tetragonal GdAgSe2 (I41md); r2SCAN+rVV10; energy above hull 38 meV/atom; cohesive energy 4.58 eV/atom; density 7.14 g/cm³; vs measured: GdAgSe2 (tetragonal, AgYbS2 type, I41md): density 7.03 g/cm³ (X-ray)